Simulation summary

We ran DFT (PBEsol) on Ti₂ZrPb₃O₉ in Pm and found that its volume of the conventional unit cell is 197.9 Å³ and its number of atoms in the cell is 15.

We ran DFT (PBEsol) on CuAu-ordered AlGaAs₂ in P4̄m2 and found that its volume of the unit cell is 91.07 Å³ and its number of formula units Z is 1.

We ran rev-vdW-DF2 on AgAs₄O₆Br in R3m and found that its unit-cell volume (hexagonal axes) is 633.6 Å³ and its number of atoms in the cell is 36.

When CoFe₃Mo in P1 is calculated with DFT (PBEsol), the unit-cell volume is 58.75 Å³ and the number of atoms in the cell is 5.

When TiHfN₂ in R3̄m is calculated with r2SCAN meta-GGA, the cell volume (hexagonal axes) is 127.3 Å³ and the number of formula units Z is 3.

When BaTi(PO4)2 in C2/m is calculated with r²SCAN+rVV10, the cell volume is 326.6 Å³, the number of atoms in the cell is 24 and the volume per atom is 13.61 Å³.

We ran r2SCAN meta-GGA on Ba2AlSi3 in P3m1 and found that its cell volume V (6 atoms) is 159.8 Å³.

When cuprous telluride (Cu₂Te) in P4₃2₁2 is calculated with r2SCAN meta-GGA, the cell volume V is 231.2 Å³ and the number of formula units Z is 4.

When KLiTa2O6 in R3 is calculated with r2SCAN meta-GGA, the volume of the conventional unit cell (hexagonal axes) is 371.1 Å³ and the number of atoms in the cell is 30.

We ran HSE06 hybrid DFT on ordered Ba₀.₂₅Sr₀.₇₅O in Pm3̄m and found that its cell volume (8 atoms) is 145.8 Å³.

We ran r2SCAN meta-GGA on HfNb6C2N5 in Imm2 and found that its cell volume (28 atoms) is 309.8 Å³.

When Pd₂SrSi₂ in P4/nmm is calculated with r2SCAN meta-GGA, the unit cell volume (Z = 2) is 185.3 Å³.

When BiPb₃Au₃Li in P6₃mc is calculated with r2SCAN meta-GGA, the volume of the unit cell (Z = 2) is 410.6 Å³ and the volume per atom is 25.66 Å³.

When Co₅IrTa₂ in Amm2 is calculated with rMS-RPBEl, the volume of the conventional unit cell (16 atoms) is 196.3 Å³ and the volume per atom is 12.27 Å³.

We ran r2SCAN meta-GGA on CuMoNbTi in F4̄3m and found that its conventional cell volume (Z = 4) is 248.3 Å³.

We ran DFT (PBE) on chromium difluoride (CrF₂) in P2₁/c and found that its unit-cell volume (Z = 2) is 83.76 Å³.

When In₂Sr₆O in Fm3̄m is calculated with r²SCAN+rVV10, the unit cell volume is 1196 Å³ and the number of atoms in the cell is 36.

When BaSrPdAg3Ga4 in I212121 is calculated with r2SCAN meta-GGA, the conventional cell volume is 887.7 Å³ and the number of formula units Z is 4.

When Ga₂CO in P3m1 is calculated with SevenNet-0 (machine-learned potential), the unit cell volume is 50.98 Å³, the number of atoms in the cell is 4 and the volume per atom is 12.74 Å³.

We ran RPBE on CsCl-type HgLa in Pm3̄m and found that its cell volume V (Z = 1) is 62.83 Å³.

When HfPtNi2Si4 in Pm is calculated with PET-OMat-S (machine-learned potential), the unit cell volume (8 atoms) is 117.7 Å³.

When zirconium trihydride (ZrH₃) in R3̄c is calculated with r2SCAN meta-GGA, the volume of the conventional unit cell (hexagonal axes) is 179.8 Å³ and the number of formula units Z is 6.

We ran r²SCAN+rVV10 on SnSr₂S₄ in P2₁/c and found that its volume of the conventional unit cell is 727.7 Å³ and its number of formula units Z is 4.

We ran r2SCAN meta-GGA on PdPtNi6B4 in Amm2 and found that its unit cell volume is 227.4 Å³ and its number of formula units Z is 2.

When rubidium (Rb) in I4/mmm is calculated with AM05 (remark: doubtful), the unit cell volume is 146.0 Å³, the number of atoms in the cell is 2 and the volume per atom is 72.98 Å³.

When Mo₂NbTaP₄ in Amm2 is calculated with BEEF-vdW, the unit cell volume is 243.7 Å³, the number of formula units Z is 2 and the volume per atom is 15.23 Å³.

When K2TlAgF6 in P21/c is calculated with r2SCAN meta-GGA, the volume of the conventional unit cell is 343.0 Å³ and the number of formula units Z is 2.

We ran DFT (PBE) on boron antimonide (BSb) in I4/mmm and found that its cell volume V (Z = 2) is 63.08 Å³.

We ran MACE-MPA-0 (machine-learned potential) on TaTi₂HfSi₄ in Pmmm and found that its volume of the unit cell (8 atoms) is 124.8 Å³ and its volume per atom is 15.60 Å³.

When SrRaO₂ in R3̄m is calculated with r2SCAN meta-GGA, the volume of the conventional unit cell (hexagonal axes) is 242.1 Å³ and the number of atoms in the cell is 12.

When Li2H8AsPC2O6 in P21 is calculated with r²SCAN+D3(BJ), the unit-cell volume (Z = 2) is 400.6 Å³.

When Mg₅STe₃Se in Cm is calculated with PET-MAD-S 1.6 (machine-learned potential), the volume of the conventional unit cell (20 atoms) is 593.4 Å³.